{"compound": "Y5Ge2Sb", "space_group": "#140", "method": "r2SCAN meta-GGA", "states at the Fermi level [per eV per atom]": 0.66}
{"compound": "CaNi2Sn", "space_group": "R-3m", "method": "r2SCAN meta-GGA", "states at the Fermi level [per eV per atom]": 0.57}
{"compound": "LaCu6P2", "space_group": "#123", "method": "r2SCAN meta-GGA", "states at the Fermi level [per eV per atom]": 0.37}
{"compound": "Hf4WZn3", "space_group": "#123", "method": "r2SCAN meta-GGA", "states at the Fermi level [per eV per atom]": 0.45}
{"compound": "Sr12MgZn5", "space_group": "#71", "method": "r2SCAN meta-GGA", "states at the Fermi level [per eV per atom]": 0.78}
{"compound": "Zr3Rh2Cu", "space_group": "#65", "method": "r2SCAN meta-GGA", "states at the Fermi level [per eV per atom]": 0.73}
{"compound": "FePd6Au5", "space_group": "#65", "method": "r2SCAN meta-GGA", "states at the Fermi level [per eV per atom]": 0.40}
{"compound": "Mn2Pd5In", "space_group": "#55", "method": "r2SCAN meta-GGA", "states at the Fermi level [per eV per atom]": 0.22}
{"compound": "CaAu2Ga2", "space_group": "I4/mmm", "method": "r2SCAN meta-GGA", "states at the Fermi level [per eV per atom]": 0.42}
{"compound": "K2CePaSe4", "space_group": "#10", "method": "r2SCAN+rVV10", "states at the Fermi level [per eV per atom]": 0.36}
{"compound": "In6GaBi2", "space_group": "#38", "method": "r2SCAN+rVV10", "states at the Fermi level [per eV per atom]": 0.45}
{"compound": "Ca2RuO4 (dicalcium ruthenate)", "space_group": "#139", "method": "r2SCAN meta-GGA", "states at the Fermi level [per eV per atom]": 0.24}